Simulation summary

GaAgS$_{2}$ in P$\bar{6}$m2 / r2SCAN+D3(BJ) / unit cell volume (8 atoms): 182.4 Å³ / volume per atom: 22.80 Å³
Mn$_{2}$Ti$_{4}$Mg in R$\bar{3}$m / DFT (r2SCAN) / unit cell volume (hexagonal axes): 360.8 Å³ / number of atoms in the cell: 21